Simulation summary

Stillinger-Weber (force field) run on orthorhombic ordered Hg₀.₂₅Cd₀.₇₅Te [Amm2] finished: unit cell volume = 542.5 Å³, number of atoms in the cell = 16, volume per atom = 33.91 Å³
r2SCAN meta-GGA run on orthorhombic Zn₃MoO₆ [Pnma] finished: unit-cell volume = 968.0 Å³, number of formula units Z = 8
DFT-LDA run on trigonal YAgSe₂ [P-3m1] finished: cell volume V (Z = 1) = 88.33 Å³
r2SCAN+D4 run on trigonal CuGe₁₀SbTe₁₂ [P-3m1] finished: unit cell volume = 649.7 Å³, number of atoms in the cell = 24, volume per atom = 27.07 Å³
MACE-MPA-0 (machine-learned potential) run on triclinic TaNbW₂Mo₈ [P-1] finished: unit cell volume = 193.6 Å³, number of formula units Z = 1
DFT (PBEsol) run on monoclinic Cu₂HgSnTeSe₃ [Cm] finished: unit cell volume = 406.5 Å³, number of atoms in the cell = 16
r2SCAN meta-GGA run on Al2BN3 [Cmc21] finished: unit cell volume = 209.3 Å³, number of atoms in the cell = 24
DFT (PBE) run on titania-II [Pbcn] finished: unit cell volume (Z = 4) = 125.8 Å³
r2SCAN+rVV10 run on cubic LuPdPb [F-43m] finished: unit cell volume (Z = 4) = 283.8 Å³
r2SCAN+rVV10 run on SbAsSe3 [P31] finished: volume of the unit cell = 426.1 Å³, number of atoms in the cell = 15
Tersoff (force field) run on SiC [P3m1] finished: volume of the conventional unit cell = 100.9 Å³, number of atoms in the cell = 10, volume per atom = 10.09 Å³
r2SCAN meta-GGA run on orthorhombic Ni₄GeAs [Pnma] finished: unit cell volume (24 atoms) = 286.6 Å³
r2SCAN meta-GGA run on monoclinic Sc₂GaN₃ [C2/m] finished: cell volume (24 atoms) = 258.3 Å³
r2SCAN meta-GGA run on Heusler Ni₂MnSb finished: unit cell volume = 219.2 Å³, number of atoms in the cell = 16
r2SCAN meta-GGA run on orthorhombic In₃AlN₂Sb₂ [Pmm2] finished: unit-cell volume (8 atoms) = 176.3 Å³
r2SCAN+U run on LiVO(PO4) [Cmme] finished: unit cell volume = 349.4 Å³, number of atoms in the cell = 32
r2SCAN meta-GGA run on trigonal Ta₂HfSi₂C₅ [P3m1] finished: volume of the unit cell (10 atoms) = 129.4 Å³, volume per atom = 12.94 Å³
r2SCAN meta-GGA run on orthorhombic HoFeC₂ [Amm2] finished: cell volume V = 96.72 Å³, number of atoms in the cell = 8
MACE-MPA-0 (machine-learned potential) run on trigonal Mg₂ZnO₃ [P-3m1] finished: unit cell volume (6 atoms) = 58.97 Å³
DFT (PBE) run on L12 Fe₃Pt [Pm-3m] finished: cell volume = 52.50 Å³, number of atoms in the cell = 4
DFT (PBEsol) run on orthorhombic YAl [Cmcm] finished: unit cell volume = 190.9 Å³, number of atoms in the cell = 8, volume per atom = 23.86 Å³
DFT (PBEsol) run on orthorhombic Nb₄NiPt₃ [Fmm2] finished: volume of the unit cell = 494.1 Å³, number of atoms in the cell = 32, volume per atom = 15.44 Å³
MACE-MPA-0 (machine-learned potential) run on tetragonal HfAg₅ [P4/mmm] finished: conventional cell volume = 112.1 Å³, number of atoms in the cell = 6, volume per atom = 18.68 Å³
r2SCANh run on BaBi2O6 [Pmma] finished: unit cell volume = 287.1 Å³, number of atoms in the cell = 18